First-principles data

Formula	Space group	Method	Result
Ta3W2V	P4/mmm	SG4	cell volume (6 atoms) 97.50 Å³; volume per atom 16.25 Å³
orthorhombic Ti-Nb-Zn compound Ti3NbZn2	Cmmm, No. 65	r2SCAN	cell volume 384.7 Å³; number of formula units Z 4
Gd2SnO4	P21/c	r²SCAN+rVV10	cell volume 441.3 Å³; number of atoms in the cell 28
Nb2Ge	P4/nmm	r2SCAN	cell volume 103.2 Å³; number of atoms in the cell 6
tetragonal Ba2NbVO6 (barium niobium vanadium oxide)	I4/mmm, No. 139	r2SCAN	cell volume 264.4 Å³; number of formula units Z 2
orthorhombic Ba2MgS3 (barium magnesium sulfide)	Immm, No. 71	PBEsol	cell volume 324.5 Å³; number of formula units Z 2; volume per atom 27.04 Å³
LaBiAl2O6	R32	PBE	cell volume (hexagonal axes, 30 atoms) 334.5 Å³; volume per atom 11.15 Å³
ZnCdW2O8	P2	PBE	cell volume 148.1 Å³; number of formula units Z 1